DFT results

| formula | space group | method | CIELAB lightness L* | CIE 1976 a* coordinate | CIELAB b* | metric chroma C*<sub>ab</sub> |
|---|---|---|---|---|---|---|
| Pb<sub>2</sub>SrSb<sub>2</sub> | R-3m | r²SCAN+rVV10 | 77 | 1 | -6 | 6 |
| Y4AuTe2S | P2/m | r²SCAN+rVV10 | 61 | 1 | 2 | 2 |
| Zn<sub>5</sub>Ca<sub>2</sub>Si<sub>3</sub> | P4mm | DFT-r2SCAN | 74 | 2 | -7 | 7 |
| Ag<sub>4</sub>PoSe | Amm2 | DFT-r2SCAN | 65 | 0.00 | -3 | 3 |
| Y5PtZn4 | P4/mmm | DFT-r2SCAN | 74 | 0.00 | 2 | 2 |
| Mg<sub>4</sub>YCa<sub>3</sub> | P4/mmm | DFT-r2SCAN | 78 | 3 | 2 | 3 |
| In<sub>2</sub>Au<sub>5</sub>Sr | Immm | DFT-r2SCAN | 87 | -2 | 2 | 3 |
| V<sub>3</sub>Ti<sub>3</sub>N | Fd-3m | DFT-r2SCAN | 82 | 1 | 2 | 2 |
| Ca3Pd4Al4 | Immm | DFT-r2SCAN | 81 | -1 | 11 | 11 |
| LaAuIn3 | I4mm | DFT-r2SCAN | 81 | 1 | 0.00 | 1 |
| Y<sub>3</sub>GeSe<sub>2</sub> | Immm | DFT-r2SCAN | 63 | 0.00 | 0.00 | 0.00 |
| Mo<sub>5</sub>Ta<sub>3</sub> | P2/m | DFT-r2SCAN | 80 | 2 | 0.00 | 2 |
| Hf<sub>4</sub>C<sub>3</sub> | R-3m | DFT-r2SCAN | 72 | 1 | 0.00 | 1 |
| Ba<sub>3</sub>Sb<sub>2</sub>F | Cmcm | r²SCAN+rVV10 | 61 | -6 | 0.00 | 6 |
| Al<sub>3</sub>Ni<sub>2</sub>Ba | Cmcm | DFT-r2SCAN | 75 | 0.00 | 1 | 1 |
| C14 Laves phase Cu<sub>3</sub>Mg<sub>2</sub>Si | - | DFT-r2SCAN | 83 | -4 | -2 | 5 |
| Sn<sub>2</sub>AlPt<sub>7</sub> | I4/mmm | DFT-r2SCAN | 81 | 0.00 | 0.00 | 0.00 |
| Ru<sub>2</sub>LaSrSi<sub>2</sub> | P4mm | DFT-r2SCAN | 72 | -1 | 6 | 6 |
| Zn<sub>5</sub>LaCa<sub>4</sub> | P4/mmm | DFT-r2SCAN | 80 | -1 | -1 | 2 |
| Zn<sub>2</sub>MgLa<sub>3</sub> | P4/mmm | DFT-r2SCAN | 82 | 0.00 | -1 | 1 |
| In<sub>2</sub>PdSc | I4/mmm | DFT-r2SCAN | 81 | 1 | 5 | 5 |
| Sn<sub>2</sub>InRh | Cmcm | DFT-r2SCAN | 81 | 0.00 | 2 | 2 |
| Al<sub>8</sub>Ni<sub>4</sub>Zr | I4/mmm | DFT-r2SCAN | 76 | 2 | 3 | 4 |
| Ga<sub>2</sub>AuNi<sub>2</sub> | P4/mbm | DFT-r2SCAN | 79 | -1 | 3 | 3 |
| In<sub>4</sub>ZnTi<sub>5</sub> | P4/mmm | DFT-r2SCAN | 76 | -2 | 4 | 4 |
| Pd<sub>2</sub>Hf<sub>2</sub>Mg | P4/mbm | DFT-r2SCAN | 78 | 1 | 2 | 2 |
| BiAgPtPd | F-43m | DFT-r2SCAN | 75 | -2 | -2 | 3 |
| Zn<sub>4</sub>AgCa | F-43m | DFT-r2SCAN | 87 | 2 | 3 | 3 |
| Sr3Mg4Ga4 | Immm | DFT-r2SCAN | 83 | -4 | -2 | 4 |
| Al<sub>2</sub>ZnIr<sub>2</sub>NiHf<sub>3</sub> | Amm2 | DFT-r2SCAN | 76 | 3 | -3 | 4 |
| HgAgRb<sub>2</sub> | P2<sub>1</sub>/m | DFT-r2SCAN | 68 | 4 | -3 | 5 |
| Ga<sub>2</sub>Ag<sub>3</sub>La | C2/m | DFT-r2SCAN | 81 | -3 | 9 | 10 |